DFT results

Task: estimate the r2SCAN+rVV10 result for Cd2SrLi2 [I4/mmm].
Answer: magnetic moment 0.00 μB per formula unit

Task: estimate the r2SCAN result for BeCdS2 [I-42d].
Answer: magnetic moment 0.00 μB per formula unit

Q: What does r2SCAN+U give for Fr2Pu3O14Te2 [P-1]?
A: The magnetic moment is 6.00 μB per formula unit.

Q: What does PBE give for defect chalcopyrite HgAl2Se4 [I-4]?
A: The magnetic moment is 0.00 μB per formula unit.

Task: estimate the r2SCAN result for Tl3CuSn2S6 [P63].
Answer: magnetic moment 0.00 μB per formula unit

Task: estimate the r2SCAN result for Mn2SrGe [P6_3/mmc].
Answer: magnetic moment 0.00 μB per formula unit

Q: What does r2SCAN give for VZn2 [P63/mmc]?
A: The magnetic moment is 0.00 μB per formula unit.

Task: estimate the PBE result for Zr3N4 [C2/m].
Answer: magnetic moment 0.00 μB per formula unit

Task: estimate the r2SCAN+rVV10 result for PdRbCsI4 [I-4m2].
Answer: magnetic moment 0.00 μB per formula unit

Task: estimate the r2SCAN result for In2PdBa [Cmcm].
Answer: magnetic moment 0.00 μB per formula unit

Task: estimate the r2SCAN result for InRb3H6 [P2_1/c].
Answer: magnetic moment 0.00 μB per formula unit

Task: estimate the r2SCAN+D3 result for H6P3O5Cl3 [P1].
Answer: magnetic moment 0.00 μB per formula unit

Q: What does r2SCAN+rVV10 give for Sc2S5O13 [P-1]?
A: The magnetic moment is 0.00 μB per formula unit.

Q: What does r2SCAN give for YLuO3 [Cm]?
A: The magnetic moment is 0.00 μB per formula unit.

Q: What does r2SCAN give for TcVO4 [I4_1md]?
A: The magnetic moment is 0.00 μB per formula unit.

Q: What does PBE give for Ni13La3B2 [P6/mmm] (remark: other calculations of this phase find no net moment)?
A: The magnetic moment is 0.95 μB per formula unit.

Q: What does r2SCAN give for RhMn2 [Pnma]?
A: The magnetic moment is 0.00 μB per formula unit.

Q: What does r2SCAN give for Bi6SrCs [R-3m]?
A: The magnetic moment is 0.00 μB per formula unit.

Task: estimate the r2SCAN result for CuCsF3 [I4/mcm].
Answer: magnetic moment 0.00 μB per formula unit

Q: What does r2SCAN+rVV10 give for NdAgTe2 [P-421m] (remark: 4f moments left out)?
A: The magnetic moment is 0.00 μB per formula unit.

Task: estimate the r2SCAN result for CePO4 [I4_1/a] (remark: the magnetic order is undecided).
Answer: magnetic moment 1.00 μB per formula unit

Task: estimate the r2SCAN result for AuCaF7 [P-1].
Answer: magnetic moment 0.00 μB per formula unit

Task: estimate the r2SCAN+rVV10 result for SbOI [C2/m].
Answer: magnetic moment 0.00 μB per formula unit

Task: estimate the PBE result for MgAgCoSb [Pmn2_1].
Answer: magnetic moment 0.23 μB per formula unit

Q: What does HSEsol give for Ni3Co2 [C2/c] (remark: another spin order may be lower)?
A: The magnetic moment is 6.24 μB per formula unit.

Task: estimate the PBEsol result for Pt5Fe3Mn2 [P4/mmm] (remark: not the ground state).
Answer: magnetic moment 17.84 μB per formula unit

Task: estimate the PBEsol result for Co8Mn [I4/mmm].
Answer: magnetic moment 16.12 μB per formula unit

Task: estimate the r2SCAN result for FeSb2 [I4/mcm].
Answer: magnetic moment 2.63 μB per formula unit

Q: What does r2SCAN give for Al4Cu [Cmmm]?
A: The magnetic moment is 0.00 μB per formula unit.

Task: estimate the r2SCAN+rVV10 result for TeSe4 [Cc].
Answer: magnetic moment 0.00 μB per formula unit

Q: What does r2SCAN+rVV10 give for Zr5Bi4 [I4/m]?
A: The magnetic moment is 2.71 μB per formula unit.

Q: What does r2SCAN give for Ti16AlMg7O32 [P-43m]?
A: The magnetic moment is 1.00 μB per formula unit.